Calculated properties

| formula | symmetry | theory | result |
|---|---|---|---|
| AuCu9Ga2 | P3m1, no. 156 | SevenNet-l3i5 (machine-learned potential) | unit cell volume 158.2 Å³; number of atoms in the cell 12; volume per atom 13.19 Å³ |
| Au2S | Pn-3m, no. 224 | WC | unit-cell volume 145.1 Å³; number of atoms in the cell 6 |
| ScB3C3 | R-3c, no. 167 | r2SCAN meta-GGA | unit cell volume (hexagonal axes, Z = 6) 431.8 Å³ |
| Ca3SnTe4 | I-42m, no. 121 | GGA-PBEsol | cell volume (16 atoms) 692.3 Å³; volume per atom 43.27 Å³ |
| Co7Al | Fm-3m, no. 225 | GGA-PBEsol | volume of the conventional unit cell (Z = 4) 343.1 Å³ |
| ordered HgS0.375Se0.625 | R3m, no. 160 | PET-OMat-S+D3(BJ) (machine-learned potential) | unit cell volume (hexagonal axes) 1351 Å³; number of atoms in the cell 48; volume per atom 28.14 Å³ |
| MgAu2SiTe4 | I-42m, no. 121 | r2SCAN meta-GGA | volume of the unit cell 489.8 Å³; number of formula units Z 2 |
| ordered MgSe0.5S0.5 | P4/mmm, no. 123 | GGA-PBE | cell volume V 77.41 Å³; number of atoms in the cell 4 |
| antifluorite Na2Te | - | r2SCAN+rVV10 | unit-cell volume (12 atoms) 379.4 Å³ |
| CdAl2SnAs4 | I-42m, no. 121 | r2SCAN+rVV10 | cell volume (Z = 2) 401.9 Å³; volume per atom 25.12 Å³ |
| Cs2K4I5Br | Amm2 | HISS+SOC | unit cell volume (Z = 2) 1178 Å³; volume per atom 49.08 Å³ |
| Sr2Zn3Al | P-6m2, no. 187 | MACE-MPA-0 (machine-learned potential) | unit-cell volume (6 atoms) 153.3 Å³ |
| Zn3Al2Ge3N8 | Pm, no. 6 | GGA-PBEsol | unit cell volume (Z = 1) 183.5 Å³ |
| InGaGe2O7 | Imma | DFT-LDA | cell volume (Z = 4) 431.3 Å³ |
| Hf3ZrPt4Ga2Bi2 | C2 | r2SCAN+D3(BJ)-ATM | unit cell volume 502.6 Å³; number of formula units Z 2 |
| RuB | I41md, no. 109 | DFT-LDA | conventional cell volume (Z = 4) 78.78 Å³; volume per atom 9.848 Å³ |